Computed values

r2SCAN+SOC gives electron transport in CuCl [Pa-3, no. 205] (remark: The undoped crystal's own electrons and holes change the coefficient by 10 μV/K or more up to 10¹⁸ per cm³ at 900 K, and the second set's often at heavier doping and lower temperature too. Those values hang on the gap, and on giving electrons and holes the same relaxation time. r2SCAN usually makes a gap too narrow. HSE06 gives these bands a gap of 2.13 eV) a 300 K Seebeck coefficient when doped to 1e+18 carriers per cubic centimeter of -329 uV/K, a 300 K Seebeck coefficient when doped to 1e+19 carriers per cubic centimeter of -149 uV/K and a 300 K Seebeck coefficient when doped to 1e+20 carriers per cubic centimeter of -42 uV/K.
HSE06+SOC predicts that electron transport in Cr2ZnBaO8 [R-3, no. 148] (remark: The electrons are so heavy that they may hop rather than move in bands, which the calculation assumes) has a 300 K Seebeck coefficient when doped to 1e+18 carriers per cubic centimeter of -751 uV/K, a 300 K Seebeck coefficient when doped to 1e+19 carriers per cubic centimeter of -552 uV/K, a 300 K Seebeck coefficient when doped to 1e+20 carriers per cubic centimeter of -354 uV/K and a 300 K Seebeck coefficient when doped to 1e+21 carriers per cubic centimeter of -157 uV/K.
r2SCAN+SOC predicts that holes in the valence band of Zn2InO6P [C2/c, no. 15] has a 300 K Seebeck coefficient when doped to 1e+18 carriers per cubic centimeter of 703 uV/K, a 300 K Seebeck coefficient when doped to 1e+19 carriers per cubic centimeter of 505 uV/K, a 300 K Seebeck coefficient when doped to 1e+20 carriers per cubic centimeter of 310 uV/K and a 300 K Seebeck coefficient when doped to 1e+21 carriers per cubic centimeter of 134 uV/K.
r2SCAN+SOC gives electrons in AgPtAsS2 [Cmc21] (remark: The undoped crystal's own electrons and holes change the coefficient by 10 μV/K or more up to 10¹⁸ per cm³ at 300 K, up to 10¹⁹ at 600 K and up to 10²⁰ at 900 K, and the second set's often at heavier doping and lower temperature too. Those values hang on the gap, and on giving electrons and holes the same relaxation time. r2SCAN usually makes a gap too narrow. HSE06 gives these bands a gap of 0.69 eV) a 300 K Seebeck coefficient when doped to 1e+18 carriers per cubic centimeter of -402 uV/K, a 300 K Seebeck coefficient when doped to 1e+19 carriers per cubic centimeter of -250 uV/K, a 300 K Seebeck coefficient when doped to 1e+20 carriers per cubic centimeter of -119 uV/K and a 300 K Seebeck coefficient when doped to 1e+21 carriers per cubic centimeter of -53 uV/K.
r2SCAN+SOC gives electron transport in Pt3CaO6 [Cmmm, no. 65] (remark: The undoped crystal's own electrons and holes change the coefficient by 10 μV/K or more up to 10¹⁹ per cm³ at 300 K, up to 10²⁰ at 600 K and up to 10²¹ at 900 K, and the second set's often at heavier doping and lower temperature too. Those values, of which some even have their sign reversed, hang on the gap, and on giving electrons and holes the same relaxation time. r2SCAN usually makes a gap too narrow. HSE06 gives these bands a gap of 1.02 eV) a 300 K Seebeck coefficient when doped to 1e+18 carriers per cubic centimeter of 160 uV/K, a 300 K Seebeck coefficient when doped to 1e+19 carriers per cubic centimeter of -370 uV/K, a 300 K Seebeck coefficient when doped to 1e+20 carriers per cubic centimeter of -230 uV/K and a 300 K Seebeck coefficient when doped to 1e+21 carriers per cubic centimeter of -79 uV/K.
r2SCAN+SOC predicts that electron transport in Cu4CaAs2 [R-3m, no. 166] (remark: The undoped crystal's own electrons and holes change the coefficient by 10 μV/K or more up to 10²¹ per cm³ at 300 K, up to 10²¹ at 600 K and up to 10²¹ at 900 K, and the second set's often at heavier doping and lower temperature too. Those values hang on the overlap, and on giving electrons and holes the same relaxation time. r2SCAN can close a real gap. HSE06 gives these bands no gap) has a 300 K Seebeck coefficient when doped to 1e+18 carriers per cubic centimeter of -10 uV/K, a 300 K Seebeck coefficient when doped to 1e+19 carriers per cubic centimeter of -10 uV/K, a 300 K Seebeck coefficient when doped to 1e+20 carriers per cubic centimeter of -10 uV/K and a 300 K Seebeck coefficient when doped to 1e+21 carriers per cubic centimeter of -6 uV/K.
r2SCAN+SOC predicts that holes in the valence band of CaB4O7 [Pmn21, no. 31] has a 300 K Seebeck coefficient when doped to 1e+18 carriers per cubic centimeter of 734 uV/K, a 300 K Seebeck coefficient when doped to 1e+19 carriers per cubic centimeter of 536 uV/K, a 300 K Seebeck coefficient when doped to 1e+20 carriers per cubic centimeter of 338 uV/K and a 300 K Seebeck coefficient when doped to 1e+21 carriers per cubic centimeter of 148 uV/K.
HSE06+SOC gives holes in the valence band of Ag2GeF6 [P21/c, no. 14] (remark: The holes are so heavy that they may hop rather than move in bands, which the calculation assumes) a 300 K Seebeck coefficient when doped to 1e+18 carriers per cubic centimeter of 811 uV/K, a 300 K Seebeck coefficient when doped to 1e+19 carriers per cubic centimeter of 613 uV/K, a 300 K Seebeck coefficient when doped to 1e+20 carriers per cubic centimeter of 415 uV/K and a 300 K Seebeck coefficient when doped to 1e+21 carriers per cubic centimeter of 219 uV/K.
HSE06+SOC gives electrons in Sn2P2S6 [Pc] a 300 K Seebeck coefficient when doped to 1e+18 carriers per cubic centimeter of -535 uV/K, a 300 K Seebeck coefficient when doped to 1e+19 carriers per cubic centimeter of -338 uV/K, a 300 K Seebeck coefficient when doped to 1e+20 carriers per cubic centimeter of -148 uV/K and a 300 K Seebeck coefficient when doped to 1e+21 carriers per cubic centimeter of -30 uV/K.
HSE06+SOC gives electron transport in In2ZnTeS3 [P1, no. 1] a 300 K Seebeck coefficient when doped to 1e+18 carriers per cubic centimeter of -292 uV/K, a 300 K Seebeck coefficient when doped to 1e+19 carriers per cubic centimeter of -118 uV/K and a 300 K Seebeck coefficient when doped to 1e+20 carriers per cubic centimeter of -32 uV/K.
HSE06+SOC predicts that electron transport in SnHgAg2Se2S2 [Fmm2, no. 42] has a 300 K Seebeck coefficient when doped to 1e+18 carriers per cubic centimeter of -201 uV/K and a 300 K Seebeck coefficient when doped to 1e+19 carriers per cubic centimeter of -68 uV/K.
HSE06+SOC gives electron transport in HfMgN2 [R-3m, no. 166] a 300 K Seebeck coefficient when doped to 1e+18 carriers per cubic centimeter of -484 uV/K, a 300 K Seebeck coefficient when doped to 1e+19 carriers per cubic centimeter of -289 uV/K, a 300 K Seebeck coefficient when doped to 1e+20 carriers per cubic centimeter of -118 uV/K and a 300 K Seebeck coefficient when doped to 1e+21 carriers per cubic centimeter of -30 uV/K.
r2SCAN+SOC gives electron transport in GaKH4 [Pnma, no. 62] a 300 K Seebeck coefficient when doped to 1e+18 carriers per cubic centimeter of -640 uV/K, a 300 K Seebeck coefficient when doped to 1e+19 carriers per cubic centimeter of -443 uV/K, a 300 K Seebeck coefficient when doped to 1e+20 carriers per cubic centimeter of -253 uV/K and a 300 K Seebeck coefficient when doped to 1e+21 carriers per cubic centimeter of -91 uV/K.
HSE06+SOC predicts that holes in the valence band of Ba3Se2S [Immm, no. 71] has a 300 K Seebeck coefficient when doped to 1e+18 carriers per cubic centimeter of 541 uV/K, a 300 K Seebeck coefficient when doped to 1e+19 carriers per cubic centimeter of 347 uV/K, a 300 K Seebeck coefficient when doped to 1e+20 carriers per cubic centimeter of 175 uV/K and a 300 K Seebeck coefficient when doped to 1e+21 carriers per cubic centimeter of 80 uV/K.
r2SCAN+SOC predicts that electron transport in La2Li2Si3 [Cmcm, no. 63] (remark: The undoped crystal's own electrons and holes change the coefficient by 10 μV/K or more up to 10²⁰ per cm³ at 300 K, up to 10²¹ at 600 K and up to 10²¹ at 900 K, and the second set's often at heavier doping and lower temperature too. Those values hang on the overlap, and on giving electrons and holes the same relaxation time. r2SCAN can close a real gap. HSE06 gives these bands no gap) has a 300 K Seebeck coefficient when doped to 1e+18 carriers per cubic centimeter of -11 uV/K, a 300 K Seebeck coefficient when doped to 1e+19 carriers per cubic centimeter of -12 uV/K, a 300 K Seebeck coefficient when doped to 1e+20 carriers per cubic centimeter of -20 uV/K and a 300 K Seebeck coefficient when doped to 1e+21 carriers per cubic centimeter of -29 uV/K.
r2SCAN+SOC predicts that electron transport in NbO5P [Pna21, no. 33] has a 300 K Seebeck coefficient when doped to 1e+18 carriers per cubic centimeter of -678 uV/K, a 300 K Seebeck coefficient when doped to 1e+19 carriers per cubic centimeter of -480 uV/K, a 300 K Seebeck coefficient when doped to 1e+20 carriers per cubic centimeter of -283 uV/K and a 300 K Seebeck coefficient when doped to 1e+21 carriers per cubic centimeter of -81 uV/K.
r2SCAN+SOC predicts that holes in the valence band of Ga4BaO7 [Pmn21, no. 31] has a 300 K Seebeck coefficient when doped to 1e+18 carriers per cubic centimeter of 697 uV/K, a 300 K Seebeck coefficient when doped to 1e+19 carriers per cubic centimeter of 498 uV/K, a 300 K Seebeck coefficient when doped to 1e+20 carriers per cubic centimeter of 302 uV/K and a 300 K Seebeck coefficient when doped to 1e+21 carriers per cubic centimeter of 117 uV/K.
HSE06+SOC predicts that holes in KLaSi(CN2)4 [P21212] has a 300 K Seebeck coefficient when doped to 1e+18 carriers per cubic centimeter of 675 uV/K, a 300 K Seebeck coefficient when doped to 1e+19 carriers per cubic centimeter of 477 uV/K, a 300 K Seebeck coefficient when doped to 1e+20 carriers per cubic centimeter of 282 uV/K and a 300 K Seebeck coefficient when doped to 1e+21 carriers per cubic centimeter of 107 uV/K.
r2SCAN+SOC gives electrons in LaPdP [P63/mmc] (remark: The undoped crystal's own electrons and holes change the coefficient by 10 μV/K or more up to 10²¹ per cm³ at 300 K, up to 10²¹ at 600 K and up to 10²¹ at 900 K, and the second set's often at heavier doping and lower temperature too. Those values hang on the overlap, and on giving electrons and holes the same relaxation time. r2SCAN can close a real gap. HSE06 gives these bands no gap) a 300 K Seebeck coefficient when doped to 1e+18 carriers per cubic centimeter of -4 uV/K, a 300 K Seebeck coefficient when doped to 1e+19 carriers per cubic centimeter of -4 uV/K and a 300 K Seebeck coefficient when doped to 1e+20 carriers per cubic centimeter of -5 uV/K.
r2SCAN+SOC gives electron transport in calcium-ferrite-type Ga2CaO4 [Pnma, no. 62] a 300 K Seebeck coefficient when doped to 1e+18 carriers per cubic centimeter of -348 uV/K, a 300 K Seebeck coefficient when doped to 1e+19 carriers per cubic centimeter of -164 uV/K and a 300 K Seebeck coefficient when doped to 1e+20 carriers per cubic centimeter of -46 uV/K.
HSE06+SOC predicts that electron transport in HgNO3I [Pnma, no. 62] has a 300 K Seebeck coefficient when doped to 1e+18 carriers per cubic centimeter of -592 uV/K, a 300 K Seebeck coefficient when doped to 1e+19 carriers per cubic centimeter of -396 uV/K, a 300 K Seebeck coefficient when doped to 1e+20 carriers per cubic centimeter of -209 uV/K and a 300 K Seebeck coefficient when doped to 1e+21 carriers per cubic centimeter of -53 uV/K.
r2SCAN+SOC gives holes in the valence band of AlBiAsO6 [P-31c, no. 163] (remark: The undoped crystal's own electrons and holes change the coefficient by 10 μV/K or more up to 10²¹ per cm³ at 300 K, up to 10²¹ at 600 K and up to 10²¹ at 900 K, and the second set's often at heavier doping and lower temperature too. Those values hang on the overlap, and on giving electrons and holes the same relaxation time. r2SCAN can close a real gap. HSE06 gives these bands no gap) a 300 K Seebeck coefficient when doped to 1e+18 carriers per cubic centimeter of 3 uV/K, a 300 K Seebeck coefficient when doped to 1e+19 carriers per cubic centimeter of 3 uV/K, a 300 K Seebeck coefficient when doped to 1e+20 carriers per cubic centimeter of 6 uV/K and a 300 K Seebeck coefficient when doped to 1e+21 carriers per cubic centimeter of 26 uV/K.
HSE06+SOC predicts that electron transport in ordered Sn0.8Ge0.2Te0.8Se0.2 [R3m, no. 160] has a 300 K Seebeck coefficient when doped to 1e+18 carriers per cubic centimeter of -314 uV/K, a 300 K Seebeck coefficient when doped to 1e+19 carriers per cubic centimeter of -179 uV/K and a 300 K Seebeck coefficient when doped to 1e+20 carriers per cubic centimeter of -95 uV/K.
r2SCAN+SOC predicts that electron transport in TiP2 [Pnma, no. 62] (remark: The undoped crystal's own electrons and holes change the coefficient by 10 μV/K or more up to 10²¹ per cm³ at 300 K, up to 10²¹ at 600 K and up to 10²¹ at 900 K, and the second set's often at heavier doping and lower temperature too. Those values hang on the overlap, and on giving electrons and holes the same relaxation time. r2SCAN can close a real gap) has a 300 K Seebeck coefficient when doped to 1e+18 carriers per cubic centimeter of -5 uV/K and a 300 K Seebeck coefficient when doped to 1e+21 carriers per cubic centimeter of -27 uV/K.